{"formula": "Pb11SnCu2Ni6", "sg": "Pm", "xc": "HISS", "conventional cell volume (Z = 1) [Å³]": 421.6}
{"formula": "Ga3Cd3Sb3Se2S", "sg": "Cm", "xc": "DFT-r2SCAN", "conventional cell volume (24 atoms) [Å³]": 678.1}
{"formula": "Cd3MgS2Se2", "sg": "R3m", "xc": "DFT-r2SCAN", "conventional cell volume (hexagonal axes) [Å³]": 504.6, "number of formula units Z": 3}
{"formula": "Sr3Na3AsSb2", "sg": "P-62m", "xc": "DFT-r2SCAN", "conventional cell volume (Z = 1) [Å³]": 274.1}
{"formula": "AlGa2AsS3", "sg": "Cm", "xc": "MS2", "conventional cell volume (Z = 2) [Å³]": 318.3}
{"formula": "monticellite (MgCaSiO4)", "sg": "Pnma", "xc": "AM05", "conventional cell volume [Å³]": 342.2, "number of formula units Z": 4}
{"formula": "Ca5Pd6Ge6", "sg": "Im-3m", "xc": "DFT-r2SCAN", "conventional cell volume (Z = 2) [Å³]": 675.9}
{"formula": "Cu2BaAs2", "sg": "P4/nmm", "xc": "HSE03", "conventional cell volume (10 atoms) [Å³]": 200.6, "volume per atom [Å³]": 20.06}
{"formula": "MoVBr6", "sg": "P42/m", "xc": "r2SCAN+U+rVV10", "conventional cell volume (Z = 2) [Å³]": 484.8}
{"formula": "AgSb2Sn", "sg": "P4mm", "xc": "DFT-HSE06", "conventional cell volume (Z = 1) [Å³]": 97.47}
{"formula": "CaGe2P2", "sg": "R-3m", "xc": "r2SCAN+rVV10", "conventional cell volume (hexagonal axes) [Å³]": 305.9, "number of formula units Z": 3}
{"formula": "Ta2W", "sg": "I4/mmm", "xc": "rMS-RPBEl", "conventional cell volume (Z = 2) [Å³]": 102.4}